Computed values

Crystal & Symmetry & Case & Method & Remark & Metastable (6+/5+) transition level above the valence band [eV] & Metastable (6+/5+) transition level below the conduction band [eV] \\
\hline
monoclinic ZrO$_2$ & P2$_1$/c & complex of carbon replacing oxygen and hafnium replacing zirconium & HSE06 & C_O–Hf_Zr(+6) may not be converged & 3.07 & 2.14 \\